At the r2SCAN meta-GGA level, Lu2Co3Ga in R-3m (remark: the magnetic order is undecided) shows a total spin moment per formula unit of 3.85 μB. According to r2SCAN+rVV10, Li3AuS2 in Ibam has a total spin moment per formula unit of 0.00 μB. At the r2SCAN+U level, denningite-type MnTe2O5 shows a total spin moment per formula unit of 0.00 μB. According to DFT-LDA, Cu3Au-type Ni3Mn has a total spin moment per formula unit of 4.14 μB. At the r2SCAN meta-GGA level, SrScAlTiO6 in P21 shows a total spin moment per formula unit of 0.00 μB. At the rVV10+SOC level, orthorhombic CuGeO3 in Pmma (remark: not the ground state) shows a total spin moment per formula unit of 1.00 μB. At the r2SCAN+rVV10 level, BiScTe3 in Pnma shows a total spin moment per formula unit of 0.00 μB. At the r2SCAN meta-GGA level, MgAu2O4 in C2/c shows a total spin moment per formula unit of 0.00 μB. At the DFT (PBEsol) level, V3Cr3GeSi in Ia-3 shows a total spin moment per formula unit of 0.00 μB. According to r2SCAN meta-GGA, YRhPdSb in P4/nmm has a total spin moment per formula unit of 0.5 μB. At the DFT (PBEsol) level, TiWC2 in R-3m shows a total spin moment per formula unit of 0.00 μB. According to r2SCAN+rVV10, Bi2AsS2 in C2/m has a total spin moment per formula unit of 0.00 μB. At the DFT (PBE) level, Sc2NiCu in Fm-3m shows a total spin moment per formula unit of 0.00 μB. According to r2SCAN meta-GGA, LuGaO in P2_1/c has a total spin moment per formula unit of 0.00 μB. According to r2SCAN meta-GGA, V2AuGe in P4 (remark: the magnetic order is undecided) has a total spin moment per formula unit of 0.35 μB. At the r2SCAN meta-GGA level, HfIrSi in Pnma shows a total spin moment per formula unit of 0.00 μB. According to r2SCAN meta-GGA, Ni15AlGe4 in P4/mmm has a total spin moment per formula unit of 1.76 μB. According to r2SCAN meta-GGA, La5Zr3N8 in R-3m has a total spin moment per formula unit of 0.00 μB. According to r2SCAN meta-GGA, K3HSe2O8 in C2/c has a total spin moment per formula unit of 0.00 μB. At the mBEEF level, B2 MnPd (remark: not the ground state) shows a total spin moment per formula unit of 4.65 μB. At the r2SCAN+rVV10 level, CdZn4Se5 in I-4m2 shows a total spin moment per formula unit of 0.00 μB. At the HSE06 hybrid DFT level, BaLaFeHfO6 in I-4 (remark: not the ground state) shows a total spin moment per formula unit of 5.0 μB. At the r2SCAN meta-GGA level, MnP-type RuP shows a total spin moment per formula unit of 0.00 μB. At the r2SCAN meta-GGA level, Zr3PdC in Cmcm shows a total spin moment per formula unit of 0.00 μB. According to r2SCAN+U+rVV10, Mg2MnSnO6 in C2/m has a total spin moment per formula unit of 0.00 μB. According to r2SCAN meta-GGA, CsSCN in Pnma has a total spin moment per formula unit of 0.00 μB. According to r2SCAN meta-GGA, ZnBeGe2N4 in I-4 has a total spin moment per formula unit of 0.00 μB. At the HSE06 hybrid DFT level, Ag2PdPtS4 in Pbam shows a total spin moment per formula unit of 0.00 μB. At the r2SCAN+U level, Fe15O16 in P1 shows a total spin moment per formula unit of 4.00 μB. At the r2SCAN+U level, Cs2MgV3F12 in C2/m shows a total spin moment per formula unit of 7.00 μB. At the PBE+U level, Fe2Mn3V4O18 in P-1 (remark: another spin order may be lower) shows a total spin moment per formula unit of 1.00 μB. At the DFT (PBE) level, Co2PtNi in Cmmm (remark: another spin order may be lower) shows a total spin moment per formula unit of 4.51 μB.